{"compound": "KBa2Cu3As3", "space_group": "P-62m", "method": "r2SCAN+rVV10", "incompressibility [GPa]": 56}
{"compound": "FeMn2Ta2", "space_group": "#139", "method": "r2SCAN meta-GGA", "E_f [eV atom⁻¹]": 0.0}
{"compound": "Ca5S8Sn2", "space_group": "#71", "method": "the learned potential PET-MAD, at its own relaxed structure and not DFT's", "MLIP-relaxed volume [Å3/atom]": 24.64, "formation energy of the structure optimised solely with a machine-learnt potential [eV atom⁻¹]": -1.766, "distance to the convex hull for the structure optimised solely with a machine-learnt potential [meV per atom]": 36}
{"compound": "cubic Ag2O", "method": "PBE+U", "remark": "doubtful", "longitudinal wave velocity of the polycrystalline aggregate [km/s]": 3.359, "polycrystalline transverse sound velocity [km/s]": 0.539, "Debye temperature from elastic constants [K]": 69.03, "measured": "Debye temperature = 90 K"}
{"compound": "ordered Hf0.5Zr0.5O2", "space_group": "#109", "method": "r2SCANh", "E_f [eV atom⁻¹]": -3.8}
{"compound": "CaGaSiH", "space_group": "P3m1", "method": "DFT (PBE)", "calculated VBM–CBM gap [eV]": 0.3}
{"compound": "cubic Na3SbSe4", "method": "r2SCAN+rVV10", "orientation-averaged dn/dp [10⁻³ per GPa]": 50.95, "maximum acousto-optic figure of merit M2 for longitudinal waves [10⁻¹⁵ s³/kg]": 97.06, "maximum n⁷p²/(ρv) for Brillouin scattering [10⁻⁹ m² s/kg]": 1768}
{"compound": "α-B", "space_group": "R-3m", "system": "-2.4% biaxial strain in the (10-10) plane", "method": "DFT (PBEsol)", "min. optical phonon freq. at Γ (imag. as negative) [cm^-1]": 486.4, "average lattice thermal conductivity at 300 K [W/(m·K)]": 126.0, "κL perpendicular to c at 300 K [W/(m·K)]": 99.54, "c-axis lattice thermal conductivity at 300 K [W/(m·K)]": 179.0, "Tr(κL)/3 at 300 K with zero isotopic mass variance [W/(m·K)]": 148.4, "measured": "unstrained B (phase not stated): thermal conductivity = 27 W/(m K) (300 K); unstrained B (β, R-3m): thermal conductivity = 0.27 W/(cm K) (single crystal, 290 K, averaged over crystal directions)"}
{"compound": "cubic perovskite Cl3CsMn", "method": "r2SCAN+U+rVV10", "maximum on-site magnetic moment [μB]": 4.48, "volume magnetization μ0M [T]": 0.00, "energetic preference for ferromagnetism over the lowest-lying alternative ordering [meV per magnetic atom]": -36}
{"compound": "AlB2O6Sc", "space_group": "#15", "method": "r2SCAN meta-GGA", "calculated density [g/cm^3]": 3.90, "E_compound − E_competing phases [meV per atom]": 4, "cohesive energy [eV atom⁻¹]": 6.82}
{"compound": "Ag2Cl5KNa2", "space_group": "#139", "method": "DFT (PBEsol)", "calculated density [g/cm^3]": 3.52}
{"compound": "β-FeNaO2", "system": "transition: Néel", "method": "PBE force theorem, Monte Carlo", "T_N (magnetic force theorem) [K]": 1473, "measured": "Néel temperature = 723 K (β, weak ferromagnetism sets in at same temperature)"}